Computed values

1. ScTaO$_{4}$ [Pnc2], F incorporated on the O sublattice, Wyckoff 4c, x = 0.19, y = 0.21, z = 0.29, in the chemical potential limit that most favors the defect: r2SCAN with HSE06 band edges (remark: further charges may be stable) formation energy with Fermi level in mid gap -1.21 eV
2. SrPdAu [C2/m]: r2SCAN mean Bader basin volume (Sr) 18.6 Å³, mean Bader basin volume (Pd) 24.4 Å³, mean Bader basin volume (Au) 27.3 Å³
3. Ti$_{7}$Co$_{3}$ [P6$_{3}$mc]: r2SCAN formation energy -0.13 eV per atom
4. EuGaSi [P$\bar{6}$m2]: r2SCAN density 6.27 g/cm³, energy above competing phases -7 meV/atom, cohesive energy 3.87 eV/atom, states at Fermi level 0.50 per eV per atom
5. CaSnI$_{4}$ [C2/m]: r2SCAN+rVV10 mean Bader basin volume (Ca) 14.6 Å³, mean Bader basin volume (Sn) 25.1 Å³, mean Bader basin volume (I) 50.5 Å³
6. Cs2TeS3 [P21/c]: r2SCAN+rVV10 energy above hull 0.0 meV/atom, cohesive energy 3.14 eV/atom, density 3.74 g/cm³, formation energy with spin-orbit coupling -0.916 eV/atom
7. Cu$_{3}$Si [Cmmm]: r2SCAN resistivity rise at 300 K 0.37 % per K, resistivity at 77 K 0.95 μΩ cm, resistivity of 8nm wire along best of three axes at 300 K 13 μΩ cm, current weighted mean free path at 300 K 13 nm, Drude lifetime at 300 K 12 fs, electronic thermal conductivity by Wiedemann Franz at 300 K 110 W/(m K)
8. ZrTi$_{2}$S [Cmcm]: vdW-DF-cx density of states within about 0.2 eV of the Fermi level 0.693 states/eV per atom
9. Ba$_{5}$Gd$_{8}$Co$_{4}$O$_{21}$ [I4/m]: r2SCAN+U electron density of states mass 2.2 m_e, effective density of conduction states at 300 K 8.1e+19 per cm³, distance to the next conduction band of its spin 0.04 eV, hole mass 10 m_e, hole density of states mass 9.0 m_e, effective density of valence states at 300 K 6.8e+20 per cm³
10. TiBrCl [Pmn2$_{1}$]: r2SCAN+U+rVV10 net magnetic moment 0.00 μB per atom
11. Ta3Mo4 [R-3m]: EAM (force field) lowest optical phonon at the zone centre (negative if imaginary) 111.3 cm⁻¹
12. Pb2ReF8 [P-1]: r2SCAN+rVV10 shifted to the HSE06 gap onset of direct absorption at 1 per μm 4.08 eV, calculated onset above band gap 0.11 eV, onset of direct absorption at 10 per μm 6.41 eV, direct absorption at 589 nm 0.00 per μm, efficiency of an ideal solar cell 0.5 μm thick by direct absorption 0.0 %